formula; space group; functional; formation energy [eV per atom]
AgCd2GaO4; I-42m; r2SCAN; -1.26